Sn2Ge4SiC in Fmm2
functional: DFT-r2SCAN
remark: doubtful: the cell and its end members may not have kept one structure
energy of mixing from SnGe2C and SnGe2Si in the Pmm2 structure: -26.77 meV/atom